Computed values

Formula & Symmetry & Functional & Remark & Result \\
\hline
Li$_2$BaO$_2$ & #12 & r²SCAN & - & conventional cell volume (Z = 4) 293.0 Å³; volume per atom 14.65 Å³ \\
K$_3$MgPu$_2$O$_9$ & #8 & r²SCAN+U & - & conventional cell volume 425.4 Å³; number of formula units Z 2; volume per atom 14.18 Å³ \\
CdGa$_4$Bi$_4$Te & #160 & r²SCAN & - & conventional cell volume (hexagonal axes) 980.8 Å³; number of formula units Z 3; volume per atom 32.69 Å³ \\
cubic SrTiO3 & Pm-3m & PBE+U & - & conventional cell volume 61.78 Å³; number of formula units Z 1 \\
CuZn$_2$AlS$_4$ & #121 & PBEsol & - & conventional cell volume 298.1 Å³; number of atoms in the cell 16; volume per atom 18.63 Å³ \\
La$_2$TiN$_2$Te$_2$ & #139 & PBEsol & - & conventional cell volume (14 atoms) 286.2 Å³; volume per atom 20.44 Å³ \\
LiEuPSe4 & Ama2 & r²SCAN+rVV10 & - & conventional cell volume (Z = 4) 703.9 Å³; volume per atom 25.14 Å³ \\
cinnabar-type HgO & - & r²SCAN+D3(BJ) & doubtful: two programs disagree under rev-vdW-DF2 & conventional cell volume (6 atoms) 97.32 Å³ \\